Computed values

With r2SCAN, we obtain for Mg5Pd2Sn4 in Pbam a Pd 4d partial density of states at the Fermi level per eV per Pd atom of 0.11, a Sn 5s partial density of states at the Fermi level per eV per Sn atom of 0.061 and a Sn 5p partial density of states at the Fermi level per eV per Sn atom of 0.44. With r2SCAN+rVV10, we obtain for BaYS2 in R3m a Ba 5d partial density of states at the Fermi level per eV per Ba atom of 1.00, an Y 4d partial density of states at the Fermi level per eV per Y atom of 0.83 and a S 3p partial density of states at the Fermi level per eV per S atom of 0.056.